Ba₂Rh₃AgSn₄ [P4̄m2] by r2SCAN meta-GGA → minimum rhodium–tin bond distance d_min 2.67 angstrom, minimum silver–tin bond distance d_min 2.74 angstrom, minimum barium–rhodium bond distance d_min 3.54 angstrom
AsTe [P-1] by HSE06 hybrid DFT → computed energy band gap 0.3 eV
Sb₁₆Se₃ (0001) [R3̄m], Sb-terminated, with Sb, Sb, Sb and Sb beneath by r2SCAN+rVV10 → vacuum work function 4.2 eV
Ca2TiO(PO4)2 [Cc] by r2SCAN meta-GGA (remark: signs depend on the cell's orientation) → d33 (SHG) 7.57 pm/V, d11 (SHG) 4.58 pm/V, d13 (SHG) 3.30 pm/V, d31 (SHG) 3.23 pm/V, d32 (SHG) 0.96 pm/V, d12 (SHG) 0.93 pm/V
Na₂Al₂As₃ [P2₁/c] by r2SCAN shifted to the HSE06 gap → static refractive index n(0) 2.80, electronic dielectric constant 7.82, n(589 nm) 3.18, optical birefringence (λ → ∞) 0.228, birefringence at a wavelength of 589 nm 0.284, direct absorption onset at α = 1 μm⁻¹ 1.96 eV
TiO₂ (110) [P4₂/mnm] on top of cubic SrZrO₃ (110), lattice match 2 by r2SCAN+rVV10 with HSE06 band edges → ΔEv (film relative to the substrate) 0.123 eV, ΔEc (film relative to the substrate) -1.35 eV
Tl₂ZrSe₃ [P2₁/m] by r2SCAN+rVV10 shifted to the HSE06 gap → computed offset of the absorption onset above the band gap 0.49 eV, direct absorption onset at α = 10 μm⁻¹ 2.07 eV, absorption coefficient at 589 nm from direct transitions 13 per μm, ideal solar cell efficiency for a 0.5 μm thick absorber with direct absorption only 19.2 %
PuSe₂Cl₄ [P1̄] by r2SCAN+rVV10 → density of electronic states at εF 0.81 per eV per atom